Calculated properties

We ran r²SCAN on Hf4NiCuSb2 (space group Pm) and found that its ħω_p is 2.56 eV, its rms band velocity at the Fermi level is 2.76 ×10⁵ m/s, its ρλ is 22.7 ×10⁻¹⁶ Ω m², its plasma frequency along the direction where it is lowest is 1.35 eV, its ħω_p (max) is 3.95 eV and its product of bulk resistivity and mean free path (ρ0λ) along the optimal axis is 9.95 ×10⁻¹⁶ Ω m². We ran r²SCAN on the point defect Sb_{Pd}[0] (12-fold site) in Pd6SnSb2 (space group P-62m) (27-atom cell, from the pure elements) (remark: doubtful) and found that its ΔEf is 2.88 eV. We ran r²SCAN on Ta3V8W (space group P3m1) and found that its shear modulus G is 79.1 GPa, its Young's modulus (Y) is 212 GPa, its Poisson's coefficient ν is 0.34, its ρ is 10.7 g cm⁻³, its bulk modulus is 220 GPa and its AU is 0.05. We ran BEEF-vdW on Fe6TlSn (space group P4/mmm) (no spin) (remark: doubtful: it includes the strain energy of another functional's geometry) and found that its relative energy vs. the run started from ferromagnetic order is 509.7 meV per Fe atom. We ran r2SCAN+U+rVV10 on NaHgMnCl6 (space group C2/c) and found that its effective electron mass at 3° to the [101] direction is 17 mₑ. We ran HSEsol on Mg3Cd4Zn8SnSe16 (space group P-4m2) and found that its average volume per atom is 25.1 Å³/atom. When Nb3Co8Zn (space group R3m) is calculated with r²SCAN, the average Bader volume per Nb atom is 14.1 Å3, the average Bader volume per Co atom is 12.2 Å3 and the average Bader volume per Zn atom is 12.8 Å3. We ran r²SCAN on NiAsF (space group P2_1) and found that its pressure derivative of the band gap is -11.9 meV/GPa, its calculated dE_g/d ln V is 1.15 eV, its calculated volume deformation potential of the minimum direct band gap is 1.58 eV, its volume scaling exponent of the magnetic moment is 0.97 and its bulk modulus is 96.3 GPa. When KGaUBr6 (space group P-31c) is calculated with r2SCAN+U, the average volume per atom is 38.7 Å³/atom. When zinc zirconate (ZnZrO3) (space group R-3c) is calculated with r²SCAN (remark: has imaginary modes), the high-frequency dielectric constant is 4.57, the refractive index n is 2.14, the birefringence is 0.045, the reflectance R (hν < Eg) is 0.132, the optical polarizability is 7.80 Å³ per formula unit and the frequency of the highest polar LO mode is 703 1/cm. We ran r²SCAN on Ta2SiH (space group I4/mcm) and found that its unscreened free-carrier plasma energy ħω_p is 4.61 eV, its minimum unscreened plasma energy over polarizations is 4.16 eV, its lowest plasmon energy is 21.59 eV, its fraction of incident sunlight absorbed by an opaque specimen is 45 %, its T_lum (film thickness 10 nm) is 22 % and its hyperbolic bandwidth is 0.00 eV. When Pb5Se4Te (space group R-3m) (at 8 GPa) is calculated with HSE, the calculated smallest direct gap is 0.366 eV.